According to DFT (LDA), In4PBiSb2 (space group R3m) has a conventional cell volume (hexagonal axes) of 770.4 Å³, a number of formula units Z of 3 and a volume per atom of 32.10 Å³. At the DFT-r2SCAN level, orthorhombic BaNi$_{2}$P$_{3}$ (space group Cmcm, no. 63) shows a conventional cell volume (24 atoms) of 465.1 Å³. At the DFT-HSE06 level, triclinic Ti$_{2}$TaSi$_{5}$Ge (space group P1, no. 1) shows a unit cell volume (9 atoms) of 128.8 Å³. At the DFT-PBEsol level, BeAg2GeSe4 (space group Ama2) shows a cell volume of 731.3 Å³ and a number of formula units Z of 4. At the PET-MAD-S 1.6 (machine-learned potential) level, cubic gallium (space group Pm$\bar{3}$n, no. 223) shows a unit cell volume (8 atoms) of 147.4 Å³. At the DFT-HSE06 level, Ni4Co3In3 (space group P2/m) shows a unit-cell volume (10 atoms) of 156.8 Å³. According to GAM, Sc2Au2CuZnAl2 (space group P-4m2) has a conventional cell volume of 136.7 Å³ and a number of atoms in the cell of 8. At the DFT (LDA) level, orthorhombic BaSrCa$_{2}$Zn$_{2}$N$_{4}$ (space group Amm2, no. 38) shows a unit cell volume of 350.0 Å³ and a number of atoms in the cell of 20.